PBE0+D3(BJ)-ATM gives a phosphorus dopant on an oxygen site (3-fold site) in rhombohedral RuSc2LaO6 (R3) (1 out of 24) a calculated energy gap between occupied and unoccupied states of 2.270 eV, a total spin moment per cell of 5 Bohr magnetons and a highest spin magnetic moment among all atomic sites of 0.745 Bohr magnetons.
r²SCAN+rVV10 gives a neutral indium-site vacancy in trigonal AlGaInSb3 (P3m1) (supercell of 24 atoms) a calculated energy gap between occupied and unoccupied states of 0.000 eV.
DFT (PBEsol) gives In5PAs4 (Cm) a calculated energy gap between occupied and unoccupied states of 0.000 eV.
rev-vdW-DF2 predicts that I substituting for Se (next to 3 Sc) in Pb2Sc2Se5 (P-3m1) (1 in 20) has a calculated energy gap between occupied and unoccupied states of 0.000 eV.
PBE+D3(BJ) gives a cadmium dopant on a gallium site in tetragonal AlGaIn2N4 (I-4) (1 out of 4) a calculated energy gap between occupied and unoccupied states of 0.000 eV.
DFT-LDA predicts that an arsenic dopant on a selenium site in trigonal MoWSeSTe2 (P3m1) (1 out of 4) has a calculated energy gap between occupied and unoccupied states of 0.000 eV.
rVV10 gives a neutral tungsten-site vacancy (next to 3 S and 3 Se) in monoclinic Mo3W2S3Se7 (Cm) (supercell of 30 atoms) (remark: doubtful: it relaxed to a cell whose proportions differ from the given one's by over 8%) a calculated energy gap between occupied and unoccupied states of 0.000 eV.
r²SCAN+rVV10 gives a neutral indium-site vacancy (next to 2 N and 2 P) in orthorhombic AlIn3NP3 (Amm2) (supercell of 32 atoms) (remark: doubtful: the moment doesn't fit the electron count, so bands are partly filled on this k-mesh) a calculated energy gap between occupied and unoccupied states of 0.000 eV.
GFN1-xTB (tight binding) predicts that a scandium dopant on a tungsten site (site 2 of 2) in trigonal MoWS2Se2 (P3m1) (1 out of 8) (remark: doubtful: it relaxed to a cell whose proportions differ from the given one's by over 8%) has a calculated energy gap between occupied and unoccupied states of 0.000 eV.
r2SCAN meta-GGA predicts that a bismuth dopant on a zinc site in trigonal zinc germanium nitride (P3m1) (dopant: Bi, 11.1%) has a calculated energy gap between occupied and unoccupied states of 0.000 eV.
r2SCAN meta-GGA gives a neutral antimony-site vacancy (next to 1 Ga and 3 In) in rhombohedral GaInPSb (R3m) (supercell of 32 atoms) a calculated energy gap between occupied and unoccupied states of 0.000 eV.
DFT-LDA predicts that Ge substituting for Ga in GaAlSb2 (R3m) (1 in 7) has a calculated energy gap between occupied and unoccupied states of 0.000 eV.
DFT (PBE) predicts that rhombohedral AlInAsSb (R3m) (-1.2% biaxial strain in the (0001) plane, indexed on the ordered cell) has a calculated energy gap between occupied and unoccupied states of 0.000 eV.
r²SCAN+rVV10 gives a tin dopant on a germanium site in orthorhombic SiGe (Imm2) (1 out of 16) a calculated energy gap between occupied and unoccupied states of 0.135 eV.
DFT-LDA predicts that As substituting for S in 2H-MoS2 (P63/mmc) (under +2% of biaxial strain in the (0001) plane, 25% As) has a calculated energy gap between occupied and unoccupied states of 0.000 eV.
PBE+D3(BJ) predicts that a neutral tellurium-site vacancy (site 1 of 3) in monoclinic arsenic telluride (C2/m) (supercell of 30 atoms) (remark: doubtful) has a calculated energy gap between occupied and unoccupied states of 0.031 eV.
revTPSS predicts that Ga substituting for Si (site 5 of 13) in GeSi13 (R3m) (7.69% Ga) has a calculated energy gap between occupied and unoccupied states of 0.000 eV.
DFT (PBE) gives an arsenic dopant on a selenium site (site 1 of 4) in trigonal PtSnS2Se2 (P3m1) (1 out of 12) a calculated energy gap between occupied and unoccupied states of 0.000 eV.
HSE06@PBE gives a neutral tellurium antisite on the selenium site in trigonal Ga4Te3Se (P3m1) (supercell of 32 atoms) a calculated energy gap between occupied and unoccupied states of 0.816 eV.
optB86b-vdW predicts that a neutral selenium-site vacancy in trigonal TiHfS3Se (P3m1) (supercell of 24 atoms) (remark: doubtful: the moment doesn't fit the electron count, so bands are partly filled on this k-mesh) has a calculated energy gap between occupied and unoccupied states of 0.000 eV.
DFT (PBE) predicts that a neutral sulfur-site vacancy (site 2 of 4) in trigonal ZnHgSSe (P3m1) (supercell of 48 atoms) has a calculated energy gap between occupied and unoccupied states of 0.184 eV.
HSE06+D3(BJ) gives a ruthenium dopant on a tantalum site in ferroelectric lithium tantalate (R3c) (1 out of 8) a calculated energy gap between occupied and unoccupied states of 2.634 eV, a total spin moment per cell of 3 Bohr magnetons and a highest spin magnetic moment among all atomic sites of 1.579 Bohr magnetons.
GFN1-xTB (tight binding) gives a neutral Si vacancy (site 5 of 7) in Si7Ge (Cm) (32-atom cell) (remark: doubtful: the cell, or its vacuum, may be too small for this result) a calculated energy gap between occupied and unoccupied states of 0.167 eV.
rev-vdW-DF2 gives a phosphorus dopant on a sulfur site (site 1 of 4) in trigonal WSSe (P3m1) (1 out of 16) a calculated energy gap between occupied and unoccupied states of 0.000 eV.
DFT (PBE) gives a gallium dopant on a silicon site (next to 2 Ge and 2 Si) in monoclinic Ge7Si5 (C2) (dopant: Ga, 6.67%) a calculated energy gap between occupied and unoccupied states of 0.000 eV.
r²SCAN+rVV10 gives a neutral tin-site vacancy (site 1 of 3) in trigonal Sn3Ge5 (P3m1) (supercell of 32 atoms) a calculated energy gap between occupied and unoccupied states of 0.000 eV.
AM05 gives an oxygen dopant on a fluorine site (site 1 of 3) in orthorhombic Ag2Na3F5 (Immm) (dopant: O, 10%) a calculated energy gap between occupied and unoccupied states of 0.018 eV.
r²SCAN+D3(BJ) gives trigonal Ga3As2Sb (P3m1) a calculated energy gap between occupied and unoccupied states of 0.000 eV.
SCAN gives a germanium dopant on a gallium site (site 1 of 2) in trigonal Ga2In2Se3Te (P3m1) (dopant: Ge, 25%) a calculated energy gap between occupied and unoccupied states of 0.000 eV.
optB86b-vdW gives a neutral molybdenum-site vacancy (site 1 of 3) in trigonal Mo3WSeTe7 (P3m1) (supercell of 36 atoms) a calculated energy gap between occupied and unoccupied states of 0.000 eV.
DFT (PBE) predicts that cubic In4Sb3As (P-43m) has a calculated energy gap between occupied and unoccupied states of 0.000 eV.
DFT (PBE) gives a magnesium dopant on an indium site (next to 3 As and 1 Sb) in trigonal AlIn2As2Sb (P3m1) (25% Mg-doped, at a (0001) biaxial strain of -1.6% (ordered structure's axes)) a calculated energy gap between occupied and unoccupied states of 0.000 eV.